DFT results

Within DFT-LDA, TiAu2Al (Fm-3m) is found to have a volume of 16 Å³ per atom.

Within GGA-PBEsol, ThCo3 (#166) (+1% biaxial strain parallel to (0001)) is found to have a theoretical band gap of 0.0 eV.

Within GGA-PBEsol, HfSiC2 (#160) ((0001) biaxial strain, ε∥ = +1%, ε⊥ = 0) is found to have a theoretical band gap of 1.2 eV.

Within MS2, a (11-20)-oriented Ga3NAs2 surface (#156) (film thickness 5.6 Å) (remark: doubtful: it includes the strain energy of another functional's geometry) is found to have a surface energy of 0.5 J/m².